We ran rev-vdW-DF2 on Sn substituting for Zr in Zr2ZnN (R-3m) (1 in 14) and found that its DOS within ~0.4 eV of EF is 0.492 states/eV per atom.
We ran r²SCAN+D3(BJ)-ATM on VWS2Se2 (P-3m1, No. 164) and found that its DOS within ~0.4 eV of EF is 0.188 states/eV per atom, its spin polarization ratio near the Fermi energy is -42.90 % and its highest spin magnetic moment among all atomic sites is 0.972 μB.
We ran HSE06 on Ba2SrAg2 (P4/mbm) and found that its DOS within ~0.4 eV of EF is 0.637 states/eV per atom.
When CuCoSnSe4 (Imma, No. 74) (+2% isotropic strain within the (001) plane) is calculated with PBEsol, the DOS within ~0.4 eV of EF is 0.405 states/eV per atom, the E_strain is 5.486 meV per atom and the half-trace of the in-plane stress tensor (compression negative) is 2.098 GPa.
We ran HSE06 on Ca4ZnCu5Al2 (Amm2) and found that its DOS within ~0.4 eV of EF is 0.366 states/eV per atom.
When a neutral vacant molybdenum site (Va_Mo) (next to 3 S and 3 Se) in MoVS3Se (P3m1, No. 156) (36 atoms per supercell) is calculated with r²SCAN+D3(BJ), the DOS within ~0.4 eV of EF is 0.321 states/eV per atom, the spin polarization ratio near the Fermi energy is -21.88 %, the cell spin magnetic moment is 6.025 μB and the highest spin magnetic moment among all atomic sites is 0.967 μB.
We ran PBEsol on Co5Al4Ge (P4/mmm, No. 123) (ferromagnetic) and found that its DOS within ~0.4 eV of EF is 0.537 states/eV per atom, its spin polarization ratio near the Fermi energy is 11.02 % and its highest spin magnetic moment among all atomic sites is 0.539 μB.
We ran HSE12+SOC on SrAuZn2Si (Fmm2, No. 42) and found that its DOS within ~0.4 eV of EF is 0.264 states/eV per atom and its ΔH_mix relative to SrAuZn3 (I4mm) and SrAuSi3 (I4mm) is -98.27 meV per atom.
When a neutral aluminum-on-iridium antisite (Al_Ir) in IrCuAl2 (Cmme, No. 67) (32 atoms per supercell) is calculated with vdW-DF-cx, the DOS within ~0.4 eV of EF is 0.243 states/eV per atom.
We ran HISS on neutral boron at an interstitial site (B_i) in Nb5Si4 (P6_3/mcm, No. 193) (36 atoms per supercell) and found that its DOS within ~0.4 eV of EF is 0.417 states/eV per atom.
When Ni7PtAl4 (Pm, No. 6) is calculated with HISS, the DOS within ~0.4 eV of EF is 0.326 states/eV per atom.
We ran rev-vdW-DF2 on Nb2S (P4/nmm, No. 129) and found that its DOS within ~0.4 eV of EF is 0.593 states/eV per atom.
We ran PBEsol on a neutral iridium-on-zinc antisite (Ir_Zn) in Ir7Zn (Fm-3m, No. 225) (32 atoms per supercell) (remark: doubtful) and found that its DOS within ~0.4 eV of EF is 0.854 states/eV per atom.
When Ru7Si2O12 (C2/c, No. 15) is calculated with LAK, the DOS within ~0.4 eV of EF is 0.398 states/eV per atom.
We ran HSE06 on cobalt on the titanium site (Co_Ti) in rock salt TiC (Fm-3m, No. 225) (sublattice concentration 1/16) and found that its DOS within ~0.4 eV of EF is 0.128 states/eV per atom.
When Zr8Co2CuNi (P422, No. 89) is calculated with PBEsol, the DOS within ~0.4 eV of EF is 1.171 states/eV per atom, the G_VRH is 27.06 GPa, the VRH Young's modulus is 75.83 GPa, the elastic stiffness c11 is 175.9 GPa, the elastic stiffness c12 is 135.1 GPa and the elastic stiffness c13 is 92.72 GPa.